Simulation summary

We ran r²SCAN on Ti6Sn2C in #225 and found that its electrons per atom (filled shells, C 2p) is 3.4 and its band centre from the Fermi level (filled shells, C 2p) is -3.65 eV.

We ran r²SCAN+rVV10 on C2H4AgN3S2 in #14 and found that its electrons per atom (filled shells, Ag 4d) is 9.9, its band centre from the valence band top (filled shells, Ag 4d) is -3.03 eV, its electrons per atom (filled shells, C 2p) is 2.0, its band centre from the valence band top (filled shells, C 2p) is -5.51 eV, its electrons per atom (filled shells, N 2p) is 3.9 and its band centre from the valence band top (filled shells, N 2p) is -5.51 eV.

We ran r²SCAN on In3PuS6 in #11 and found that its electrons per atom (filled shells, S 3p) is 4.6 and its band centre from the valence band top (filled shells, S 3p) is -3.02 eV.

When Ta3RuRh2 in Imma is calculated with r²SCAN, the electrons per atom (filled shells, Ta 5d) is 3.8, the band centre from the Fermi level (filled shells, Ta 5d) is -2.80 eV, the electrons per atom (filled shells, Ru 4d) is 7.3, the band centre from the Fermi level (filled shells, Ru 4d) is -2.97 eV, the electrons per atom (filled shells, Rh 4d) is 8.2 and the band centre from the Fermi level (filled shells, Rh 4d) is -3.19 eV.